Calculated properties

crystal; symmetry; functional; result
Mg3Rh4Sn4; Immm; r2SCAN; "Re εr at 633 nm wavelength -0.79; Im(ε) at 633 nm 17"
Sc3HfPt4; Pmmm; r2SCAN; "Re εr at 633 nm wavelength -6.6; Im(ε) at 633 nm 7.4"
ScHf4N5; R-3m; r2SCAN; "Re εr at 633 nm wavelength -13; Im(ε) at 633 nm 1.4"
La3Ni2Sn4; C2/m; r2SCAN; "Re εr at 633 nm wavelength 4.3; Im(ε) at 633 nm 14"
MnCoNiGe; F-43m; r2SCAN; "Re εr at 633 nm wavelength 15; Im(ε) at 633 nm 17"
Ag2CuSb; P4/mmm; r2SCAN; "Re εr at 633 nm wavelength 1.3; Im(ε) at 633 nm 16"
YSc2Pd4Al; R-3m; r2SCAN; "Re εr at 633 nm wavelength -5.5; Im(ε) at 633 nm 10"
YSc2Ag4Si4; Immm; r2SCAN; "Re εr at 633 nm wavelength 8.9; Im(ε) at 633 nm 21"
Sc2PdAl8; P4/mmm; r2SCAN; "Re εr at 633 nm wavelength 8.3; Im(ε) at 633 nm 28"
Ca6PdIn5; Immm; r2SCAN; "Re εr at 633 nm wavelength -6.4; Im(ε) at 633 nm 9.2"
Pd4AgAl; P4/mmm; r2SCAN; "Re εr at 633 nm wavelength -5.6; Im(ε) at 633 nm 15"
Ag2Au8Sn; C2/m; r2SCAN; "Re εr at 633 nm wavelength -17; Im(ε) at 633 nm 8.4"
ZrPdPt4; C2/m; r2SCAN; "Re εr at 633 nm wavelength -5.9; Im(ε) at 633 nm 22"
Sr2Ca3Ag2; C2/m; r2SCAN; "Re εr at 633 nm wavelength -9.8; Im(ε) at 633 nm 5.9"
HfNiB4; Pbam; r2SCAN; "Re εr at 633 nm wavelength 1.3; Im(ε) at 633 nm 15"
Ni7Au2; P-31m; r2SCAN; "Re εr at 633 nm wavelength -15; Im(ε) at 633 nm 18"
NiPt2Te6; C2/m; r²SCAN+rVV10; "Re εr at 633 nm wavelength 5.1; Im(ε) at 633 nm 22"
ordered La3PTe0.5Se1.5; C2/m; r²SCAN+rVV10; "Re εr at 633 nm wavelength 2.5; Im(ε) at 633 nm 1.4"
Sr2SnGe; P21/m; r2SCAN; "Re εr at 633 nm wavelength 17; Im(ε) at 633 nm 11"
orthorhombic PtGe; -; r2SCAN; "Re εr at 633 nm wavelength 7.7; Im(ε) at 633 nm 18"
NbFeGa; Imma; r2SCAN; "Re εr at 633 nm wavelength 1.1; Im(ε) at 633 nm 23"
Ca4Pt3Ge; Pmm2; r2SCAN; "Re εr at 633 nm wavelength 2.4; Im(ε) at 633 nm 15"
NiPtAu; I4mm; r2SCAN; "Re εr at 633 nm wavelength -13; Im(ε) at 633 nm 22"
Nb6Mo5Pd; Immm; r2SCAN; "Re εr at 633 nm wavelength -13; Im(ε) at 633 nm 34"
Mg3PtGa3Si2; P-62m; r2SCAN; "Re εr at 633 nm wavelength 12; Im(ε) at 633 nm 36"
TaNi4Al3; R-3m; r2SCAN; Im(ε) at 633 nm 16
Ca4AgGa; C2/c; r2SCAN; "Re εr at 633 nm wavelength -9.9; Im(ε) at 633 nm 9.8"
TbNiSb2; P4/nmm; r2SCAN; "Re εr at 633 nm wavelength -1.6; Im(ε) at 633 nm 9.1"
Er3Cu4Sn4; C2/m; r2SCAN; "Re εr at 633 nm wavelength 6.8; Im(ε) at 633 nm 18"
Mg2Pd2Au7; Immm; r2SCAN; "Re εr at 633 nm wavelength -7.5; Im(ε) at 633 nm 15"
YSc2NiCu2Al3; Amm2; r2SCAN; "Re εr at 633 nm wavelength -1.2; Im(ε) at 633 nm 18"
Sc2ZrNiCu2Ga3; Amm2; r2SCAN; "Re εr at 633 nm wavelength 4.5; Im(ε) at 633 nm 23"